Cr$_2$O$_6$U [P-31m], temperature: 300, mass of: U, mass: 48.0 by Boltzmann equation in the hybrid HSE06, with U's mass set to 48 (remark: without scattering by spins) -> κ$_L$ along b at 300 K (BTE, HSE06, one element's mass modified) 32.59 W/(m·K), κ$_{lat}$,c (300 K, BTE, HSE06, mass substitution on one element) 31.81 W/(m·K)